Simulation summary

r2SCAN+U run on tetragonal MnO₄Pb₂ in No. 114 finished: NN Mn–O separation = 1.89 angstrom, NN Pb–O separation = 2.21 angstrom
r2SCAN+U run on trigonal Ba₃MnO₈Ti₂ in No. 164 (remark: has imaginary modes) finished: most imaginary phonon frequency = -78 cm⁻¹, high-frequency edge of the phonon DOS = 894 cm⁻¹, highest zone-centre LO frequency = 885 cm⁻¹